Q: What does r²SCAN give for tetragonal Fe2GdSi2 (I4/mmm)?
A: The states at the Fermi level per eV per atom of its element (Gd 5d) is 0.32, the states at the Fermi level per eV per atom of its element (Gd 4f) is 0.011, the states at the Fermi level per eV per atom of its element (Fe 3d) is 0.31 and the states at the Fermi level per eV per atom of its element (Si 3p) is 0.13.

Task: estimate the r²SCAN result for Ca2AlTaO6 (P21/c) (at 600 K).
Answer: lattice thermal conductivity (a) 3.6 W/(m K), lattice thermal conductivity (b) 3.4 W/(m K) and lattice thermal conductivity (c) 3.5 W/(m K)

Q: What does r²SCAN give for orthorhombic Ga5Pt2La (Immm)?
A: The calculated band gap with spin-orbit coupling is 0.00 eV.

Q: What does GGA-PBEsol give for BaSrCd2Zn2 (P-3m1)?
A: The lowest optical phonon at the zone centre (negative if imaginary) is 56.13 cm⁻¹.